Calculated properties

Q: What does DFT (PBEsol) give for Cs3TaS2Se2 (Fmm2)?
A: The unit cell volume is 1202 Å³ and the number of formula units Z is 4.

Task: estimate the DFT (PBEsol) result for MgFeF4 (Cmmm).
Answer: unit cell volume 138.5 Å³ and number of atoms in the cell 12

Q: What does DFT (LDA) give for TiTaAl (P63/mmc)?
A: The unit cell volume (6 atoms) is 94.93 Å³.

Task: estimate the r2SCAN+rVV10 result for RbK2AlP2 (Ibam).
Answer: unit cell volume 713.0 Å³ and number of atoms in the cell 24